DFT-HSE06 predicts that CaTa2O6 in P-31m has a computed smallest direct band-gap energy E_g,dir of 5.86 eV and a computed band gap with SOC of 5.83 eV. In experiments on CaTa2O6 (phase not stated), the band gap is 4.0 eV.
r2SCAN+rVV10 with HSE06 band edges gives a substitutional Br impurity at the Te site in Cs2Te3 in Cmc2_1 (Wyckoff position 8b at (0.25, 0.33, 0.85)) an E_ZPL (hole capture, initial charge 0) of 0.66 eV, a reorganisation energy λ for hole capture by a centre of charge 0 of 0.20 eV, a mean phonon energy ħω for hole capture at q = 0 of 9 meV, a lower bound on the Huang–Rhys factor S for hole capture in charge state 0 of 23.2, a classical barrier height E_b for nonradiative h⁺ capture at q = 0 of 0.26 eV and a free-to-bound emission peak (radiative hole capture, initial q = 0) of 0.46 eV.
DFT-r2SCAN gives Zr5C4N in R-3m (remark: metallic, and in good metals electrons carry most of the heat) an electronic thermal conductivity LσT at room temperature (Wiedemann–Franz) of 35 W m⁻¹ K⁻¹, a K/μ of 1.32, a longitudinal acoustic velocity of 8.43 km s⁻¹, a shear wave velocity of 5.18 km s⁻¹, a v_m of 5.71 km s⁻¹, a Debye temperature (Θ_D) of 725 K and a minimal lattice thermal conductivity (k_min) of 1.9 W m⁻¹ K⁻¹.
DFT-r2SCAN gives Ho3ReB7 in Cmcm an average Bader volume per Ho atom of 14.3 Å^3, an average Bader volume per Re atom of 14.6 Å^3 and an average Bader volume per B atom of 10.1 Å^3.